Calculated properties

crystal, symmetry, method, isotropic average of κ_l at room temperature in the absence of isotopic disorder (HSE06 Boltzmann transport calculation) [W/m·K]
HAsO3, P21/c, HSE06+D3, 6.69